Simulation summary

wurtzite CdSe (P63mc) by HSE06 -> magnetic moment 0.0 μB per atom
Ba₂Mg₆PdGa (No. 166) by r2SCAN -> interband ε2 (0.5 eV) 55, interband ε2 (0.75 eV) 39, interband ε2 (1 eV) 36, interband ε2 (1.25 eV) 31, interband ε2 (1.5 eV) 26, interband ε2 (2 eV) 21
Ba6Zn5Ga (Cmmm) by r2SCAN -> field gradient Vzz (Ga) -1.24 ×10²¹ V/m², field gradient's asymmetry (Ga) 0.28, quadrupole coupling size (Ga) 5.11 MHz, highest NQR line (Ga) 2.59 MHz
wurtzite AlN (P63mc), interstitial Ag, in the growth that favours it most by r²SCAN with HSE06 band edges -> formation energy with Fermi level at valence band top (charge +3) 4.85 eV, formation energy with Fermi level at valence band top (charge +2) 4.97 eV, formation energy with Fermi level at valence band top (charge +1) 6.18 eV, formation energy with Fermi level at valence band top (charge 0) 10.55 eV, formation energy with Fermi level at valence band top (charge -1) 15.43 eV, formation energy with Fermi level at valence band top (charge -2) 21.39 eV
VRhIr₆ (No. 123) by r2SCAN -> unscreened plasma energy of free electrons 6.66 eV, least unscreened plasma energy over polarisations 6.26 eV, plasmonic quality −ε1/ε2 at 633 nm 0.36, sunlight absorbed by an opaque piece 25 %, daylight through a 10 nm film 8 %, width of hyperbolic range 0.00 eV
GaTaO₄ (No. 65) by HSE06 -> lattice constant a 6.464 Å, lattice constant b 6.685 Å, lattice constant c 3.023 Å, density 8.000 g/cm³, mean distance to the nearest neighbour 1.974 Å
berlinite (AlPO4) (P3121), interstitial H, in the growth that favours it most by r²SCAN with HSE06 band edges -> formation energy with Fermi level in mid gap 1.92 eV
CsMgCl3 (P63/mmc) by r²SCAN and r²SCAN+rVV10 -> electronic permittivity 2.68, ionic permittivity 3.62, refractive index 1.64, birefringence 0.008, reflectance below the gap 0.059, electronic polarisability 11.8 Å³ per formula unit